First-principles data

When intermetallic ZrTaRu2 [No. 123] is calculated with SCAN+rVV10, the volume of the unit cell is 65.23 Å³ and the number of formula units Z is 1. We ran DFT (PBEsol) on Ta3CN2 [No. 38] and found that its unit cell volume is 137.3 Å³, its number of atoms in the cell is 12 and its volume per atom is 11.44 Å³. When wurtzite InP [No. 186] is calculated with DFT (PBE), the cell volume (4 atoms) is 105.5 Å³. We ran TPSS on half-Heusler YPdSb [No. 216] and found that its unit cell volume is 283.6 Å³, its number of atoms in the cell is 12 and its volume per atom is 23.63 Å³. We ran PET-OMat-S (machine-learned potential) on the aluminum vanadium carbide AlVC2 [No. 186] and found that its volume of the conventional unit cell (Z = 2) is 94.55 Å³. When the indium gallium aluminum nitride InGaAl2N4 [No. 8] is calculated with DFT (PBEsol), the unit cell volume (16 atoms) is 190.0 Å³. We ran DFT (LDA) on chalcopyrite MgSnP2 and found that its conventional cell volume is 387.4 Å³ and its number of formula units Z is 4. We ran DFT (r2SCAN) on ordered In0.2Al0.8P [No. 160] and found that its unit cell volume (hexagonal axes, 30 atoms) is 645.7 Å³ and its volume per atom is 21.52 Å³.